DFT results

r²SCAN+U gives Fe₂GaO₄ (C2/c, No. 15) a Curie-Weiss temperature θ_CW of 71 K. r²SCAN+U+rVV10 gives CsAgCo2Cl6 (C2/c) a Curie-Weiss temperature θ_CW of -62 K. r²SCAN+U gives Na₂CoGa₂O₆ (C2/m, No. 12) a Curie-Weiss temperature θ_CW of -12 K. r²SCAN+U predicts that TlCoCl₃ (P6₃/mmc, No. 194) has a Curie-Weiss temperature θ_CW of -44 K. DFT-r2SCAN gives BaAg₂F₆ (C2/c, No. 15) a Curie-Weiss temperature θ_CW of -129 K. r²SCAN+U+rVV10 gives CoTc₂O₈ (P3̄m1, No. 164) a Curie-Weiss temperature θ_CW of 18 K. r²SCAN+U predicts that Sr₂FeWO₆ (P1̄, No. 2) has a Curie-Weiss temperature θ_CW of -12 K. DFT-r2SCAN predicts that MnSc₃O₇ (P2₁, No. 4) has a Curie-Weiss temperature θ_CW of 74 K. r²SCAN+U predicts that Li3MnFe2(BO3)3 (P1) has a Curie-Weiss temperature θ_CW of -33 K. r²SCAN+U predicts that CoGaAlO4 (P4122) has a Curie-Weiss temperature θ_CW of -52 K. r²SCAN+rVV10 predicts that C22H24CoN4O8 (P-1) has a Curie-Weiss temperature θ_CW of -0.65 K. DFT-r2SCAN predicts that Gd₂SCl₄ (C2/c, No. 15) has a Curie-Weiss temperature θ_CW of -1.1 K. DFT-r2SCAN gives Na₂Mn₂TiSe₆ (C2/m, No. 12) a Curie-Weiss temperature θ_CW of 62 K. r²SCAN+U predicts that CaMn2(P2O7)2 (P1) has a Curie-Weiss temperature θ_CW of 15 K. r²SCAN+U gives Li4FeIrO6 (C2) (remark: Some of its fitted couplings may be false, so none of these values can be relied on) a Curie-Weiss temperature θ_CW of -72 K. DFT-r2SCAN predicts that MgTaF₆ (C2/m, No. 12) has a Curie-Weiss temperature θ_CW of -1.6 K. r²SCAN+U predicts that ZnCoGeO4 (Cmcm) has a Curie-Weiss temperature θ_CW of -12 K. r²SCAN+U predicts that BaFe(AsO₄)₂ (C2/m, No. 12) has a Curie-Weiss temperature θ_CW of -47 K. r²SCAN+rVV10 gives C30H26Cu3N4O10 (P-1) a Curie-Weiss temperature θ_CW of -87 K. r²SCAN+U gives La₂NiRhO₆ (P2₁/c, No. 14) a Curie-Weiss temperature θ_CW of -19 K. r²SCAN+U+rVV10 gives KMgTiCl₆ (C2/c, No. 15) a Curie-Weiss temperature θ_CW of 0.27 K. r²SCAN+U+rVV10 predicts that Cu₅MnBr₁₂ (C2/m, No. 12) has a Curie-Weiss temperature θ_CW of -27 K. r²SCAN+U gives ilmenite-type MnVO₃ (P1̄, No. 2) a Curie-Weiss temperature θ_CW of -66 K. As measured, it has a Curie-Weiss temperature of -430 K (ilmenite type (MnVO3 I), Curie-Weiss fit above 100 K, sample not entirely pure). r²SCAN+U predicts that Li3MoCl6 (P-31c) has a Curie-Weiss temperature θ_CW of 0.44 K.